Computed values

Formula	Space group	Method	Result
K2BaW2O8	R-3m	r²SCAN	unit cell volume (hexagonal axes) 675.9 Å³; number of formula units Z 3
Zr2Ti2C3N	R-3m	SevenNet-l3i5 (machine-learned potential)	unit cell volume (hexagonal axes, Z = 3) 277.1 Å³; volume per atom 11.54 Å³